Calculated properties

| formula | symmetry | functional | result |
|---|---|---|---|
| orthorhombic copper(II) sulfate | Pnma | HSEsol | cell volume V (Z = 4) 267.4 Å³; volume per atom 11.14 Å³ |
| In2GaP2As | Imm2 | PBE+D2 | cell volume V 287.0 Å³; number of formula units Z 2; volume per atom 23.92 Å³ |